Computed values

Formula  Symmetry  Theory  Remark  Result
CuInTe2(001) (I-42d)/GaSb(100) (F-43m) heterojunction, lattice match 2  -  r2SCAN+rVV10 with dielectric-dependent hybrid r2SCAN band edges  not checked against measurements  hole barrier from CuInTe2 into GaSb -0.02 eV; electron barrier from GaSb into CuInTe2 0.19 eV
Mn5Al  C2/m  r2SCAN  metallic, and in good metals electrons carry most of the heat  B/G ratio 1.14; longitudinal acoustic velocity 5.25 km s⁻¹; shear sound velocity 3.34 km s⁻¹; average sound velocity 3.67 km s⁻¹; Debye temperature 449 K; minimum lattice thermal conductivity κ_min 1.1 W/m-K
SbSe6IF6  P2/c  HSE06  -  calculated lowest direct bandgap 2.33 eV; calculated band gap including spin-orbit coupling 2.26 eV; calculated min. direct gap (incl. SOC) 2.32 eV
ZrNb2MoS8  P3m1  vdW-DF-cx  -  average DOS within approximately ±0.4 eV of the Fermi level 0.460 states/eV per atom; highest spin moment of any atom 0.001 Bohr magnetons
Cu2Ga2SeTe3  Amm2  PET-MAD-S 1.6 (machine-learned potential)  -  Voigt–Reuss–Hill shear modulus 22.86 GPa; isotropic Young's modulus in the Voigt–Reuss–Hill (VRH) scheme 59.97 GPa; highest phonon frequency at q = 0 for the cell used in the calculation 238.5 cm^-1; energy difference ΔE with respect to the C2 ordered configuration 60.12 meV per atom; νH 0.311; polycrystalline longitudinal elastic wave velocity vl 3.800 km s⁻¹
Y2MgSnC  P4/mmm  r2SCAN  -  main component Vzz of the EFG tensor at Sn -4.04 ×10²¹ V/m²; tin electric field gradient (EFG) asymmetry parameter 0.00; main component Vzz of the EFG tensor at C 1.67 ×10²¹ V/m²; carbon electric field gradient (EFG) asymmetry parameter 0.00
Sc7Te  Cmcm  r2SCAN  -  number of electrons per f.u. not assigned to any atom 0.45
Mn2Co3IrGa2  P-4m2  r2SCAN  -  ΔEf -0.30 eV/atom